Calculated properties

Task: estimate the DFT (r2SCAN) result for Sc3SbS (space group C2/c).
Answer: Sc 3d PDOS per atom integrated over occupied states 1.9, normalized first moment of the occupied Sc 3d projected density of states about EF -2.06 eV, Sb 5s PDOS per atom integrated over occupied states 1.6, normalized first moment of the occupied Sb 5s projected density of states about EF -9.95 eV, Sb 5p PDOS per atom integrated over occupied states 4.0 and normalized first moment of the occupied Sb 5p projected density of states about EF -3.07 eV

Task: estimate the DFT (r2SCAN) result for RhNi2Ti (space group P4/mmm).
Answer: Ti 3d PDOS per atom integrated over occupied states 2.9, normalized first moment of the occupied Ti 3d projected density of states about EF -2.74 eV, Ni 3d PDOS per atom integrated over occupied states 8.8, normalized first moment of the occupied Ni 3d projected density of states about EF -2.10 eV, Rh 4d PDOS per atom integrated over occupied states 8.4 and normalized first moment of the occupied Rh 4d projected density of states about EF -3.18 eV

Q: What does DFT (r2SCAN) give for Ga2Ir3Ti (space group Cmmm)?
A: The Ga 4p PDOS per atom integrated over occupied states is 2.3 and the normalized first moment of the occupied Ga 4p projected density of states about EF is -5.35 eV.

Q: What does r2SCAN+U give for Sn2CuBa2F14 (space group C2/c)?
A: The Sn 5p PDOS per atom integrated over occupied states is 0.7, the band center ε_5p − E_VBM of occupied Sn states is -4.05 eV, the F 2p PDOS per atom integrated over occupied states is 5.7 and the band center ε_2p − E_VBM of occupied F states is -2.45 eV.